Within DFT (r2SCAN), TiPd4Zn2Ga in P4/mmm is found to have an intensity reflection coefficient at 450 nm of 49 %, an intensity reflection coefficient at 550 nm of 55 %, an intensity reflection coefficient at 633 nm of 53 % and an intensity reflection coefficient at 650 nm of 52 %.